Calculated properties

r2SCAN gives Y4ThN5 (I4/m) a magnetic moment per formula unit of 0.00 μB.
r2SCAN gives TiPtCu2 (I-4m2) a magnetic moment per formula unit of 0.00 μB.
r2SCAN gives Sr2SnS4 (Ama2) a magnetic moment per formula unit of 0.00 μB.
r2SCAN predicts that KInS2 (P63/mmc) has a magnetic moment per formula unit of 0.00 μB.
r2SCAN gives VNi2Si2 (I4/mmm) (remark: another spin order may be lower) a magnetic moment per formula unit of 1.11 μB.
r2SCAN predicts that Rh3PtP2 (P-4m2) has a magnetic moment per formula unit of 0.00 μB.
r²SCAN+D4 predicts that Ge2Se (Cmcm) has a magnetic moment per formula unit of 0.00 μB.
r2SCAN predicts that TaZn2Ga (P4/mmm) has a magnetic moment per formula unit of 0.00 μB.